Calculated properties

With HSE06+BSE, we obtain for Pb2ScBiSn2O9 (space group Cmmm) a reflectance at 589 nm of 20.66 % and a real part of the complex refractive index at 589 nm of 2.667. Calculations on Mo3PtB4 (space group Pmmm) (uniaxial [100] strain of +0.5%) with DFT-PBEsol yield a reflectance at 589 nm of 58.89 %, a real part of the complex refractive index at 589 nm of 3.113, an Im(ñ) at 589 nm of 3.657, a real part of the complex refractive index at 193 nm of 1.985 and an Im(ñ) at 193 nm of 2.175. Calculations on La3Cu4Al4 (space group I-43m) (on the lattice of La3Cu4Sn4) with DFT-r2SCAN yield a reflectance at 589 nm of 61.75 %, a real part of the complex refractive index at 589 nm of 2.650, an Im(ñ) at 589 nm of 3.794, a real part of the complex refractive index at 193 nm of 0.967 and an Im(ñ) at 193 nm of 1.925. Calculations on NaCuIn2Se4 (space group Ama2) with SCAN yield a reflectance at 589 nm of 22.31 %, a real part of the complex refractive index at 589 nm of 2.699, an Im(ñ) at 589 nm of 0.462, a real part of the complex refractive index at 193 nm of 2.130 and an Im(ñ) at 193 nm of 1.685. Calculations on PtSbS (space group P213) (at 6 GPa) with MS-PBEl yield a reflectance at 589 nm of 37.63 % and an Im(ñ) at 193 nm of 2.232. Calculations on Pt2Si3 (space group P63/mmc) with DFT-r2SCAN yield a reflectance at 589 nm of 43.52 %, a real part of the complex refractive index at 589 nm of 2.693, an Im(ñ) at 589 nm of 2.331 and an Im(ñ) at 193 nm of 1.876. Calculations on BaSrMg2Si2 (space group P4mm) with MN15-L yield a reflectance at 589 nm of 48.25 %, a real part of the complex refractive index at 589 nm of 3.961, an Im(ñ) at 589 nm of 2.450, a real part of the complex refractive index at 193 nm of 0.881 and an Im(ñ) at 193 nm of 1.677. Calculations on NaNbO3 (space group P4mm) with DFT-PBEsol yield a reflectance at 589 nm of 19.76 %, a real part of the complex refractive index at 589 nm of 2.600, an Im(ñ) at 589 nm of 0.000, a real part of the complex refractive index at 193 nm of 1.092 and an Im(ñ) at 193 nm of 0.940. Calculations on TiIr (space group Pmma) with WC yield a reflectance at 589 nm of 58.12 %, a real part of the complex refractive index at 589 nm of 4.113, a real part of the complex refractive index at 193 nm of 1.072 and an Im(ñ) at 193 nm of 2.597. Calculations on In2Al4PSb5 (space group P3m1) with DFT-PBEsol yield a reflectance at 589 nm of 41.86 %, a real part of the complex refractive index at 589 nm of 4.570, an Im(ñ) at 589 nm of 0.647, a real part of the complex refractive index at 193 nm of 0.806 and an Im(ñ) at 193 nm of 2.211.